Computed values

At the r2SCAN+DMFT at 600 K with a fixed double counting, paramagnetic, with an assumed rate for phonons level, AlFeMn (space group No. 129) shows a paramagnet's resistivity at 600 K by DMFT of 165 μΩ cm.